Computed values

HfGaAl (Cmmm) by r2SCAN -> Drude plasma frequency 4.21 eV, Fermi velocity vF (rms) 6.59 ×10⁵ m/s, resistivity–mean free path product (ρλ) 19.3 ×10⁻¹⁶ Ω m², lowest plasma frequency ωp 3.43 eV, largest intraband plasma frequency 4.61 eV, ρλ product along the best axis 15.5 ×10⁻¹⁶ Ω m²
Y3ScC2Te2 (P3m1) by r2SCAN -> Drude plasma frequency 1.73 eV, Fermi velocity vF (rms) 4.54 ×10⁵ m/s, resistivity–mean free path product (ρλ) 79.4 ×10⁻¹⁶ Ω m², lowest plasma frequency ωp 1.10 eV, largest intraband plasma frequency 1.97 eV, ρλ product along the best axis 62.4 ×10⁻¹⁶ Ω m²
W3Mo9Ge4 (Pm) by r2SCAN -> Drude plasma frequency 5.48 eV, Fermi velocity vF (rms) 6.19 ×10⁵ m/s, resistivity–mean free path product (ρλ) 10.4 ×10⁻¹⁶ Ω m², lowest plasma frequency ωp 5.10 eV, largest intraband plasma frequency 5.77 eV, ρλ product along the best axis 9.36 ×10⁻¹⁶ Ω m²
rhombohedral Ti4CrCo10Ge5 (R-3m, #166) by r2SCAN -> Drude plasma frequency 2.04 eV, Fermi velocity vF (rms) 2.74 ×10⁵ m/s, resistivity–mean free path product (ρλ) 35.9 ×10⁻¹⁶ Ω m², lowest plasma frequency ωp 1.40 eV, largest intraband plasma frequency 2.29 eV, ρλ product along the best axis 29.1 ×10⁻¹⁶ Ω m²
monoclinic Tb2Mo3Si4 (P21/c, #14) by r2SCAN -> Drude plasma frequency 1.55 eV, Fermi velocity vF (rms) 2.23 ×10⁵ m/s, resistivity–mean free path product (ρλ) 50.7 ×10⁻¹⁶ Ω m², lowest plasma frequency ωp 1.44 eV, largest intraband plasma frequency 1.65 eV, ρλ product along the best axis 45.8 ×10⁻¹⁶ Ω m²
BaMg3Pt2 (C2/m) by r2SCAN -> Drude plasma frequency 2.95 eV, Fermi velocity vF (rms) 4.39 ×10⁵ m/s, resistivity–mean free path product (ρλ) 26.6 ×10⁻¹⁶ Ω m², lowest plasma frequency ωp 2.56 eV, largest intraband plasma frequency 3.36 eV, ρλ product along the best axis 21.4 ×10⁻¹⁶ Ω m²
orthorhombic FeNi3 (Cmmm, #65) by r2SCAN -> Drude plasma frequency 6.88 eV, Fermi velocity vF (rms) 5.00 ×10⁵ m/s, resistivity–mean free path product (ρλ) 6.62 ×10⁻¹⁶ Ω m², lowest plasma frequency ωp 6.57 eV, largest intraband plasma frequency 7.40 eV, ρλ product along the best axis 5.00 ×10⁻¹⁶ Ω m²
orthorhombic Mg4Sn3 (Immm, #71) by r2SCAN -> Drude plasma frequency 7.57 eV, Fermi velocity vF (rms) 11.9 ×10⁵ m/s, resistivity–mean free path product (ρλ) 10.8 ×10⁻¹⁶ Ω m², lowest plasma frequency ωp 6.61 eV, largest intraband plasma frequency 8.98 eV, ρλ product along the best axis 8.39 ×10⁻¹⁶ Ω m²
cubic TiCrRhGa (F-43m, #216) by r2SCAN -> Drude plasma frequency 2.86 eV, Fermi velocity vF (rms) 2.43 ×10⁵ m/s, resistivity–mean free path product (ρλ) 15.6 ×10⁻¹⁶ Ω m², current spin polarisation P 63 %
tetragonal Ni9AlSb2 (P4/mmm, #123) by r2SCAN -> Drude plasma frequency 2.39 eV, Fermi velocity vF (rms) 2.74 ×10⁵ m/s, resistivity–mean free path product (ρλ) 24.9 ×10⁻¹⁶ Ω m², lowest plasma frequency ωp 1.87 eV, largest intraband plasma frequency 2.61 eV, ρλ product along the best axis 21.1 ×10⁻¹⁶ Ω m²
tetragonal Ta6MoCr (I4/mmm, #139) by r2SCAN -> Drude plasma frequency 6.11 eV, Fermi velocity vF (rms) 5.04 ×10⁵ m/s, resistivity–mean free path product (ρλ) 7.03 ×10⁻¹⁶ Ω m², lowest plasma frequency ωp 4.96 eV, largest intraband plasma frequency 6.61 eV, ρλ product along the best axis 5.94 ×10⁻¹⁶ Ω m²
orthorhombic YPt2Si (Cmcm, #63) by r2SCAN -> Drude plasma frequency 3.71 eV, Fermi velocity vF (rms) 5.65 ×10⁵ m/s, resistivity–mean free path product (ρλ) 21.8 ×10⁻¹⁶ Ω m², lowest plasma frequency ωp 2.97 eV, largest intraband plasma frequency 4.79 eV, ρλ product along the best axis 13.5 ×10⁻¹⁶ Ω m²